DFT results

Crystal  Symmetry  Functional  Result
CoIr  Pmmn, #59  r2SCAN  density of states at the Fermi energy 0.79 per eV per atom
Sc4FePt3  P4/mmm  r2SCAN  average Bader charge of Sc 1.59 e; average Bader charge of Fe -1.26 e; average Bader charge of Pt -1.70 e